Simulation summary

[r2SCAN] Bi2CrO6 [Aea2]: nearest-neighbour bond length d(Cr–O) = 1.63 Å, nearest-neighbour bond length d(Bi–O) = 2.28 Å
[MS0] Pd1 Pt1 Sr2 [R3m, #160]: computed band gap = 0.00 eV